DFT results

With r²SCAN+rVV10, we obtain for ZrSSe on Mo0.5W0.5Se2 a binding energy per unit area of 15.71 meV/Å², an interlayer spacing of 3.492 Å and an interfacial dipole of 0.099 eV.

Calculations on a PtSe2/GeSe van der Waals heterostructure with r²SCAN+rVV10 yield a binding energy per unit area of 20.2 meV/Å², an interlayer spacing of 3.19 Å and an interfacial dipole of 0.148 eV.

Calculations on ZrSe2 on PtS2 with r²SCAN+rVV10 yield a binding energy per unit area of 14.27 meV/Å², an interlayer spacing of 3.365 Å and an interfacial dipole of 0.014 eV.

Calculations on MoSeS on SnSe2 with r²SCAN+rVV10 yield a binding energy per unit area of 15.08 meV/Å², an interlayer spacing of 3.388 Å and an interfacial dipole of 0.061 eV.

Calculations on GeS on PdS2 with r²SCAN+rVV10 yield a binding energy per unit area of 18.44 meV/Å², an interlayer spacing of 3.087 Å and an interfacial dipole of -0.016 eV.

Calculations on a MoSSe/Bi2Te3 van der Waals heterostructure with r²SCAN+rVV10 yield a binding energy per unit area of 15.3 meV/Å², an interlayer spacing of 3.59 Å and an interfacial dipole of 0.00102 eV.

With r²SCAN+rVV10, we obtain for a HfSSe/Mo0.75W0.25Se2 van der Waals heterostructure a binding energy per unit area of 15.6 meV/Å², an interlayer spacing of 3.52 Å and an interfacial dipole of 0.0530 eV.

Calculations on a ZrSeS/Mo0.75W0.25Se2 van der Waals heterostructure with r²SCAN+rVV10 yield a binding energy per unit area of 15.57 meV/Å², an interlayer spacing of 3.398 Å and an interfacial dipole of 0.085 eV.

Calculations on a SnSe2/InSe van der Waals heterostructure with r²SCAN+rVV10 yield a binding energy per unit area of 11.91 meV/Å², an interlayer spacing of 3.516 Å and an interfacial dipole of 0.023 eV.

Calculations on a ZrSeS/WTe2 van der Waals heterostructure with r²SCAN+rVV10 (remark: unreliable, as it has next to no gap) yield a binding energy per unit area of 15.83 meV/Å², an interlayer spacing of 3.544 Å and an interfacial dipole of 0.228 eV.

Calculations on a ZrS3/WSi2N4 van der Waals heterostructure with r²SCAN+rVV10 yield a binding energy per unit area of 19.39 meV/Å², an interlayer spacing of 3.301 Å and an interfacial dipole of 0.106 eV.

With r²SCAN+rVV10, we obtain for a WSe2/Mo0.25W0.75S2 van der Waals heterostructure a binding energy per unit area of 17.7 meV/Å², an interlayer spacing of 3.50 Å and an interfacial dipole of -0.0269 eV.

With r²SCAN+rVV10, we obtain for a WSeTe/CdI2 van der Waals heterostructure a binding energy per unit area of 12.7 meV/Å², an interlayer spacing of 3.90 Å and an interfacial dipole of 0.0276 eV.

Calculations on a Mo0.75W0.25Te2/MoTeSe van der Waals heterostructure with r²SCAN+rVV10 yield a binding energy per unit area of 17.5 meV/Å², an interlayer spacing of 3.68 Å and an interfacial dipole of -0.112 eV.

Calculations on a PtSeTe/Mo0.25W0.75S2 van der Waals heterostructure with r²SCAN+rVV10 yield a binding energy per unit area of 15.9 meV/Å², an interlayer spacing of 3.62 Å and an interfacial dipole of -0.0891 eV.

With r²SCAN+rVV10, we obtain for a Cu2WS4/BiClTe van der Waals heterostructure a binding energy per unit area of 11.6 meV/Å², an interlayer spacing of 3.42 Å and an interfacial dipole of 0.0361 eV.

Calculations on WSeS on Mo0.5W0.5S2 with r²SCAN+rVV10 yield a binding energy per unit area of 17.74 meV/Å², an interlayer spacing of 3.408 Å and an interfacial dipole of -0.015 eV.

With r²SCAN+rVV10, we obtain for an In2Se3-tet/MgPSe3 van der Waals heterostructure a binding energy per unit area of 11.77 meV/Å², an interlayer spacing of 3.609 Å and an interfacial dipole of 0.029 eV.

With r²SCAN+rVV10, we obtain for a GeS/MoO3 van der Waals heterostructure (remark: unreliable, as it has next to no gap) a binding energy per unit area of 14.75 meV/Å².

Calculations on antimonene on MoS2 with r²SCAN+rVV10 yield a binding energy per unit area of 13.91 meV/Å², an interlayer spacing of 3.583 Å and an interfacial dipole of -0.08 eV.

With r²SCAN+rVV10, we obtain for a WSe2/BiTeCl van der Waals heterostructure (remark: unreliable, as it has next to no gap) a binding energy per unit area of 12.4 meV/Å² and an interlayer spacing of 3.40 Å.

Calculations on a WSeS/PtTeSe van der Waals heterostructure with r²SCAN+rVV10 yield a binding energy per unit area of 16.13 meV/Å², an interlayer spacing of 3.362 Å and an interfacial dipole of -0.047 eV.

With r²SCAN+rVV10, we obtain for GaSe on WSi2N4 a binding energy per unit area of 16.1 meV/Å², an interlayer spacing of 3.43 Å and an interfacial dipole of 0.111 eV.

With r²SCAN+rVV10, we obtain for a BN/MoS2 van der Waals heterostructure a binding energy per unit area of 17.6 meV/Å², an interlayer spacing of 3.39 Å and an interfacial dipole of -0.170 eV.